{"compound": "Ta2Rh3Pt4", "space_group": "C2/m", "method": "r2SCAN", "E above hull [meV per atom]": 71, "cohesive energy (E_coh) [eV per atom]": 6.71, "DOS at the Fermi level [per eV per atom]": 1.03, "band value of the electronic specific heat coefficient [mJ/(mol K²)]": 21.87, "ρ [g cm⁻³]": 17.75, "SOC-corrected formation energy [eV per atom]": -0.604}
{"compound": "NbSrO3", "space_group": "No. 167", "method": "PBEsol+DMFT", "electronic specific heat coefficient Cel/T [mJ/(mol K²)]": 4.220}